| Formula | Symmetry | Theory | Result |
|---|---|---|---|
| tetragonal TiZrSr2O6 | I4/m | PBE | unit cell volume 263.4 Å³; number of formula units Z 2 |
| tetragonal Rh2CaGeP | I4mm | PBEsol | unit cell volume 165.8 Å³; number of atoms in the cell 10 |
| Mg4Ag5Sn | P4/mmm | PET-MAD-S 1.6 (machine-learned potential) | unit cell volume 186.9 Å³; number of formula units Z 1; volume per atom 18.69 Å³ |
| hexagonal stannous selenide | P63/mmc | MACE-MPA-0 (machine-learned potential) | unit cell volume 111.9 Å³; number of atoms in the cell 4; volume per atom 27.98 Å³ |
| NaAlI4 | I-4 | PBEsol | unit cell volume (Z = 2) 542.8 Å³ |
| orthorhombic Ti3Zr2N6 | Cmmm | r2SCAN | unit cell volume 246.4 Å³; number of formula units Z 2 |
| rhombohedral ZrNaSe2 | R-3m | r2SCAN | unit cell volume (hexagonal axes) 270.8 Å³; number of atoms in the cell 12 |
| monoclinic Ta2BiY2LaO12 | P2/c | r2SCAN | unit cell volume (36 atoms) 471.6 Å³ |
| ScInF6 | R-3 | r2SCAN | unit cell volume (hexagonal axes, 24 atoms) 366.7 Å³ |
| La2Ir4GaSi3 | P-4m2 | HSE06 | unit cell volume 176.7 Å³; number of atoms in the cell 10 |
| orthorhombic Cd2OTe | Pnma | SevenNet-l3i5 (machine-learned potential) | unit cell volume (Z = 4) 382.3 Å³ |
| monoclinic AgSe2O5 | C2/c | r2SCAN+D4 | unit cell volume 484.6 Å³; number of formula units Z 4 |
| fcc titanium | - | EAM (force field) | unit cell volume (4 atoms) 71.72 Å³ |
| tetragonal SnAgZr | I4mm | LDA | unit cell volume (Z = 2) 118.1 Å³ |
| orthorhombic HfC2 | Cmmm | MACE-MPA-0 (machine-learned potential) | unit cell volume 64.85 Å³; number of formula units Z 2 |
| monoclinic BiRb | P21/c | r2SCAN+rVV10 | unit cell volume (Z = 16) 1396 Å³ |